Simulation summary

formula  space group  functional  result
Ge3Si5  R3m  HSE06  cell volume (hexagonal axes) 505.8 Å³; number of atoms in the cell 24
SrMgS2O8  R-3  SevenNet-l3i5 (machine-learned potential)  cell volume (hexagonal axes, 36 atoms) 442.3 Å³